| crystal | space group | method | result |
|---|---|---|---|
| Lu2Co2Al | Immm | DFT-r2SCAN | energy above the ground-state hull 0.0 meV per atom; E_coh per atom 4.68 eV per atom; DOS(EF) 0.74 per eV per atom; band value of the electronic specific heat coefficient 8.70 mJ/(mol K²); density ρ 9.41 g/cm^3 |
| Au3In with 7/18 of the Au sublattice occupied by Ag | - | DFT-r2SCAN | volume change on formation from the elements -6.36 %; formation energy (E_form) -0.1517 eV/atom; energy above the convex hull of competing phases -0.0142 eV/atom |
| Zn5Ni2Ti4 | P2/m | DFT-r2SCAN | energy above the ground-state hull 84 meV per atom; E_coh per atom 3.47 eV per atom; DOS(EF) 0.60 per eV per atom; band value of the electronic specific heat coefficient 15.5 mJ/(mol K²); density ρ 6.64 g/cm^3 |
| A-site-ordered perovskite Mn4Cu3GdO12 | - | r²SCAN+U | energy above the ground-state hull 6 meV per atom; DOS(EF) 0.17 per eV per atom; band value of the electronic specific heat coefficient 8.0 mJ/(mol K²); density ρ 6.56 g/cm^3 |